Calculated properties

According to r2SCAN, CaCuF5 [C2/c] has a field gradient Vzz (Ca) of 1.83 ×10²¹ V/m², a field gradient's asymmetry (Ca) of 0.90, a quadrupole coupling size (Ca) of 1.80 MHz, a highest NQR line (Ca) of 0.353 MHz, a field gradient Vzz (Cu) of 6.96 ×10²¹ V/m² and a field gradient's asymmetry (Cu) of 0.89.
According to r2SCAN, KRuInH6 [P312] has a field gradient Vzz (H) of 1.13 ×10²¹ V/m², a field gradient's asymmetry (H) of 0.25, a quadrupole coupling size (H) of 0.078 MHz and a highest NQR line (H) of 0.063 MHz.
At the r2SCAN+rVV10 level, NaAg2OsBr8 [P2/m] shows a field gradient Vzz (Na) of -0.58 ×10²¹ V/m², a field gradient's asymmetry (Na) of 0.97, a quadrupole coupling size (Na) of 1.45 MHz and a highest NQR line (Na) of 0.831 MHz.
According to r2SCAN, Co3NiN [Pm-3m] has a field gradient Vzz (Co) of -0.64 ×10²¹ V/m², a field gradient's asymmetry (Co) of 0.00, a quadrupole coupling size (Co) of 6.50 MHz, a highest NQR line (Co) of 1.39 MHz, a field gradient Vzz (Ni) of 0.00 ×10²¹ V/m² and a field gradient Vzz (N) of 0.00 ×10²¹ V/m².
According to r2SCAN, Y12Al7P [I4/mcm] has a field gradient Vzz (P) of 0.80 ×10²¹ V/m² and a field gradient's asymmetry (P) of 0.00.
According to r2SCAN, V7W2Mo2 [C2/m] has a field gradient Vzz (W) of -2.87 ×10²¹ V/m², a field gradient's asymmetry (W) of 0.79, a field gradient Vzz (Mo) of -2.51 ×10²¹ V/m², a field gradient's asymmetry (Mo) of 0.17, a quadrupole coupling size (Mo) of 1.34 MHz and a highest NQR line (Mo) of 0.399 MHz.
At the r2SCAN+rVV10 level, BaLaCuTeSeS [Pnma] shows a field gradient Vzz (Te) of 7.97 ×10²¹ V/m², a field gradient's asymmetry (Te) of 0.55, a field gradient Vzz (Se) of 7.25 ×10²¹ V/m², a field gradient's asymmetry (Se) of 0.43, a field gradient Vzz (S) of 6.35 ×10²¹ V/m² and a field gradient's asymmetry (S) of 0.25.
At the r2SCAN+rVV10 level, SnReO4Cl [Pmn21] shows a field gradient Vzz (Cl) of 8.47 ×10²¹ V/m², a field gradient's asymmetry (Cl) of 0.57, a quadrupole coupling size (Cl) of 16.7 MHz and a highest NQR line (Cl) of 8.81 MHz.
At the r2SCAN level, Li2Nd2Ge3 [Cmcm] shows a field gradient Vzz (Li) of -0.06 ×10²¹ V/m², a field gradient's asymmetry (Li) of 0.48, a quadrupole coupling size (Li) of 0.059 MHz and a highest NQR line (Li) of 0.031 MHz.
At the r2SCAN level, ScCoBN [P4/nmm] shows a field gradient Vzz (N) of -0.67 ×10²¹ V/m², a field gradient's asymmetry (N) of 0.00, a quadrupole coupling size (N) of 0.329 MHz and a highest NQR line (N) of 0.247 MHz.
According to r2SCAN, Na8P2S [C2/m] has a field gradient Vzz (P) of -1.62 ×10²¹ V/m², a field gradient's asymmetry (P) of 0.80, a field gradient Vzz (S) of -0.84 ×10²¹ V/m², a field gradient's asymmetry (S) of 0.60, a quadrupole coupling size (S) of 1.42 MHz and a highest NQR line (S) of 0.750 MHz.
At the r2SCAN level, Rb3Pb2PaO6 [P-3m1] shows a field gradient Vzz (Pb) of -38.4 ×10²¹ V/m², a field gradient's asymmetry (Pb) of 0.00, a field gradient Vzz (Pa) of -5.60 ×10²¹ V/m², a field gradient's asymmetry (Pa) of 0.00, a field gradient Vzz (O) of 5.37 ×10²¹ V/m² and a field gradient's asymmetry (O) of 0.10.
According to r2SCAN+rVV10, RbBeGaBr4 [P21/m] has a field gradient Vzz (Rb) of 1.68 ×10²¹ V/m², a field gradient's asymmetry (Rb) of 0.55, a quadrupole coupling size (Rb) of 5.41 MHz, a highest NQR line (Rb) of 2.84 MHz, a field gradient Vzz (Be) of 0.072 ×10²¹ V/m² and a field gradient's asymmetry (Be) of 0.81.
At the r2SCAN level, CaZr2Pd9 [P4/mmm] shows a field gradient Vzz (Ca) of 0.38 ×10²¹ V/m², a field gradient's asymmetry (Ca) of 0.00, a quadrupole coupling size (Ca) of 0.378 MHz and a highest NQR line (Ca) of 0.081 MHz.
According to r2SCAN, ScTa4Mn5 [P4/mmm] has a field gradient Vzz (Sc) of -1.55 ×10²¹ V/m², a field gradient's asymmetry (Sc) of 0.00, a quadrupole coupling size (Sc) of 8.27 MHz and a highest NQR line (Sc) of 1.77 MHz.
According to r2SCAN+U, MnGa2O4 [I-4] has a field gradient Vzz (Mn) of 5.53 ×10²¹ V/m², a field gradient's asymmetry (Mn) of 0.00, a quadrupole coupling size (Mn) of 44.2 MHz, a highest NQR line (Mn) of 13.2 MHz, a field gradient Vzz (O) of -7.63 ×10²¹ V/m² and a field gradient's asymmetry (O) of 0.67.